DFT results

Calculations on LiPtSbS2 (Pca2_1, no. 29) with r²SCAN+rVV10 yield a unit-cell volume (Z = 4) of 383.2 Å³.

With DFT-r2SCAN, we obtain for Bi2ClF5 (Immm) a unit-cell volume of 254.6 Å³ and a number of formula units Z of 2.